Simulation summary

| compound | symmetry | case | method | remark | result |
|---|---|---|---|---|---|
| BaPt<sub>4</sub>Zn<sub>9</sub> | I4/mcm | - | r2SCAN | - | 400–700 nm absorption cross section per volume of a sphere in water in the small-particle limit 23 μm²/μm³; 700–1350 nm absorption cross section per volume of a sphere in water in the small-particle limit 3.6 μm²/μm³ |
| La<sub>4</sub>Pd<sub>7</sub>Au | P-1 | - | r2SCAN | - | density of states at the Fermi energy including spin-orbit interaction 0.45 per eV per atom |
| Pd<sub>5</sub>SnP | P4/mmm | - | r2SCAN | - | theoretical density 10.37 g/cm³; formation energy with respect to competing phases -34 meV atom⁻¹; crystal binding energy relative to isolated atoms 4.43 eV atom⁻¹; DOS at the Fermi level 0.43 per eV per atom |
| CaGa<sub>2</sub>As<sub>2</sub> | P6<sub>3</sub>/mmc | Sn incorporated on the As sublattice | HSE06 | - | acceptor ionization energy (-/0) 0.00 eV; acceptor level (-/0) below E<sub>c</sub> 0.48 eV |
| Mn<sub>6</sub>In<sub>3</sub>GaAl<sub>2</sub> | Cm | - | PBEsol+DMFT | - | maximum PM-phase persistent d-shell moment 3.255 μB; largest equal-time local magnetic moment of any d shell 3.457 μB |
| Mo3AsP2 | P-62c | - | PBEsol | - | average volume per atom 15 Å³/atom |
| LaNiPtZn | R3m | - | r2SCAN | - | 400–700 nm absorption cross section per volume of a sphere in water in the small-particle limit 19 μm²/μm³; 700–1350 nm absorption cross section per volume of a sphere in water in the small-particle limit 5.5 μm²/μm³ |
| amorphous Si44C26H24O6 at 2.116 g/cm³ | - | - | r2SCAN+rVV10 | a learned potential made the glass | Young modulus 96.816 GPa; average bond length 1.945 Å; formation energy per atom -0.121 eV atom⁻¹; P -2.474 GPa |
| CaMgGe | P4/nmm | - | r2SCAN | - | theoretical minimum direct band gap 0.39 eV |
| MnCr<sub>2</sub>O<sub>8</sub> | P-3 | - | r2SCAN+rVV10 | - | theoretical density 3.37 g/cm³; formation energy with respect to competing phases 46 meV atom⁻¹; crystal binding energy relative to isolated atoms 4.83 eV atom⁻¹ |
| LaMnIrSi<sub>2</sub> | I-4m2 | - | r2SCAN | - | absolute value of eQV_zz/h at the manganese nucleus 7.49 MHz; highest nuclear quadrupole resonance frequency of manganese 2.01 MHz; V<sub>zz</sub>(Si) 2.37 ×10²¹ V/m²; silicon electric field gradient (EFG) asymmetry parameter 0.73 |
| Hf2Si | I4/mcm | Y substituting for Hf, 1 in 16 | mBEEF | - | DOS near E<sub>F</sub> (about ±0.4 eV) 0.515 states/eV per atom |